Simulation summary

CeCuSn in P63mc by r²SCAN => density of states at the Fermi energy including spin-orbit interaction 0.05 per eV per atom